Sc0.067In0.933N (space group P6_3mc, #186), configurationally random alloy | hybrid DFT (HSE06) | calculated band gap 1.03 eV
VSnAsO6 (space group P312, #149) | hybrid DFT (HSE06) (remark: not the ground state; doubtful) | calculated band gap 1.12 eV
Au2SrGeS2Se2 (space group P2_12_12, #18) | M06-2X | calculated band gap 4.18 eV
Mo2W2RuTa (space group I4/mmm, #139) | hybrid DFT (HSE06) | calculated band gap 0.00 eV
Cu0.375Ni0.625O (space group Fm-3m, #225), configurationally random alloy | hybrid DFT (HSE06) | calculated band gap 2.49 eV
Mg2SiSeS3 (space group P1, #1) | DFT (r2SCAN) | calculated band gap 3.16 eV
ScNiS2 (space group P3m1, #156) | DFT (r2SCAN) | calculated band gap 0.00 eV
Al3Zr2 (space group Fdd2, #43), biaxially strained by -3% in the (001) plane, cell otherwise fixed | rVV10 | calculated band gap 0.00 eV
Ag2GeSiS4 (space group Pmn2_1, #31) | hybrid DFT (HSE06) | calculated band gap 2.52 eV
AlIn3N2P2 (space group Cm, #8), at the lattice parameters of In3AlN2As2 | hybrid DFT (HSE06) | calculated band gap 0.00 eV
wurtzite beryllium oxide (space group P6_3mc, #186) | evGW0@PBEsol | calculated band gap 10.71 eV [observed: band gap 10.6 eV]
LaSeO3F (space group P-1, #2) | hybrid DFT (HSE06) | calculated band gap 5.87 eV
Ir4ScMg (space group F-43m, #216) | hybrid DFT (HSE06) | calculated band gap 0.00 eV
InGeSb (space group P6_3mc, #186), at the lattice parameters of InSnSb | hybrid DFT (HSE06) | calculated band gap 0.00 eV
chalcopyrite zinc germanium phosphide (space group I-42d, #122), biaxially strained by +0.5% in the (110) plane | DFT (r2SCAN) | calculated band gap 1.45 eV [observed: unstrained ZnGeP2 (chalcopyrite, I-42d): band gap 2.2 eV (0 K, direct)]
CoCr3P6O24 (space group P1, #1) | hybrid DFT (HSE06) | calculated band gap 0.22 eV
stannite-type CoCu2GeSe4 | hybrid DFT (HSE06) | calculated band gap 1.23 eV
Ag2MnBr5 (space group Cm) | hybrid DFT (HSE06) | calculated band gap 0.00 eV
calcium sulfate (space group Pnma, #62) | hybrid DFT (HSE06) | calculated band gap 7.57 eV
Al3IrY2 (space group P6_3/mmc, #194) | DFT (r2SCAN) | calculated band gap 0.00 eV
(NH4)3KCu2Cl8·4H2O (space group P-4, #81) | hybrid DFT (HSE06) | calculated band gap 3.50 eV
Ba2Pt (space group R-3m) | DFT (r2SCAN) | calculated band gap 0.00 eV
dicalcium silicate (space group P2_1/m, #11) | hybrid DFT (HSE06) | calculated band gap 5.99 eV
Tl2Ta3C2 (space group P6_3/mmc, #194) | DFT (r2SCAN) | calculated band gap 0.00 eV